Calculations on the (001) face of orthorhombic ZrSnO3 (zirconium tin oxide) [Pbam, #55] (against: GaAs) with HSE06, as a correction to r²SCAN yield a surface HSE06 ionization potential of 5.12 eV and a surface electron affinity (EA) from the HSE06 hybrid functional of 1.92 eV. Calculations on the (100) surface of RuSeS [P213] with HSE06, as a correction to r²SCAN+rVV10 yield a surface HSE06 ionization potential of 5.92 eV and an E_vac − E_CBM (HSE06, most stable face) of 4.34 eV.